DFT results

Au2Y5Si2 (Cmce) / r2SCAN / reflectance at 450 nm: 44 % / reflectance at 550 nm: 45 % / reflectance at 633 nm: 50 % / reflectance at 650 nm: 50 %
Sn3MgCa2Te6 (C2/m) / r2SCAN+rVV10 shifted to the HSE06 gap / theoretical absorption onset relative to the band gap: 0.74 eV / direct optical absorption onset E_onset at 10 μm⁻¹: 2.03 eV / 589 nm absorption coefficient due to k-conserving transitions: 13 per μm / limiting efficiency of a 0.5-micrometre-thick solar cell based on the direct absorption spectrum: 14.2 %
MnZr3O (Pm-3m) / BEEF-vdW / electronic DOS in a window of about ±0.2 eV centered on the Fermi energy: 0.875 states/eV per atom / spin polarisation of the electronic states near the Fermi level: -23.73 % / largest atomic spin magnetic moment: 3.481 μ_B
C18H12F4MnN2O6 (P-1) / r2SCAN+rVV10 / in-plane hole effective mass: 20 m₀ / valence-band density-of-states effective mass: 12 m₀ / VB effective density of states at room temperature: 1e+21 cm^-3 / valence-band separation Ev1 − Ev2 within the VBM spin channel: 0.18 eV / magnitude of the VBM offset between spin channels: 1.80 eV
PtSeBr (C2/m) / r2SCAN+rVV10 / ⟨d⟩ from the Pt site to its 4 NNs: 2.447 angstrom
Ir2RuCr (P4/mmm) / r2SCAN / wavelength of the reflectance dip: 670 nm / reflectance at the dip: 61 %
AgRhBa4 (C2/c) / r2SCAN+rVV10 / elastic stiffness C44: 1.1 GPa / elastic stiffness C55: 14.9 GPa / elastic stiffness C66: 6.1 GPa / elastic stiffness C15: -0.4 GPa / elastic stiffness C25: -2.7 GPa / elastic stiffness C35: -3.9 GPa
AgPd2Mn (I4/mmm) / r2SCAN / net magnetization: 0.00 μ_B/atom
Ni2FeSe4 (C2/m) / r2SCAN / product of resistivity and electron mean free path along the least favourable axis: 35.3 ×10⁻¹⁶ Ω m² / charge-current spin polarization Pj: -48 %
ZrY2O5 (C2/c) / HSE06 / theoretical electronic band gap: 4.87 eV
F-43m CuI(100) on F-43m InP(100), fit 2 / r2SCAN+rVV10 / minimum atom–atom separation across the interface: 2.19 angstrom
InTi4C2Se (P-6m2) / PBEsol / lowest optical phonon frequency at Γ (imaginary shown as negative): 77.37 cm^-1 / phonon-limited in-plane resistivity ρab at room temperature: 13.09 μΩ·cm / 300 K lattice-scattering resistivity along c: 32.08 μΩ·cm / electron-phonon coupling constant λ: 0.132 / mean free path le of conduction electrons at room temperature: 15.42 nm
PtCrO4 (I41md) / r2SCAN / density of states at the Fermi level with spin-orbit coupling: 0.32 per eV per atom / binding energy per atom relative to free atoms (SOC included): 4.76 eV/atom
LiMg2RuH7 (P63/mmc), interstitial Mg / HSE06 (remark: further charges may be stable) / trap level Et − Ev (+/0): 3.66 eV / trap depth Ec − Et (+/0): 0.89 eV
NiCrO5P (C2/c) / r2SCAN+U (remark: without LO-TO splitting) / top zone-centre optical mode: 1089 cm^-1
Pb3O2I2 (Pnma) / r2SCAN+rVV10 / electron band mass: 0.71 m₀